monoclinic RbEuPS4 (P2_1/m) / HSE06 / calculated band gap E_g: 2.1 eV
rhombohedral BaGeF6 (R-3) / r2SCAN / bulk modulus K: 45 GPa
CaFe2O4-type SrY2O4, electrons / HSE06+SOC / thermoelectric power at 600 K and a carrier density of 1e+18 cm⁻³: -560 μV K⁻¹ / thermoelectric power at 600 K and a carrier density of 1e+19 cm⁻³: -363 μV K⁻¹ / thermoelectric power at 600 K and a carrier density of 1e+20 cm⁻³: -177 μV K⁻¹ / thermoelectric power at 600 K and a carrier density of 1e+21 cm⁻³: -45 μV K⁻¹
orthorhombic HgS (Pnma) / HSE06+BSE / exciton binding energy (lowest direct state): 0.367 eV / refractive index at λ = 589 nm from the Bethe–Salpeter equation: 2.826; vs observed: HgS (P3121): refractive index 3.058 (at 589 nm, average of principal indices)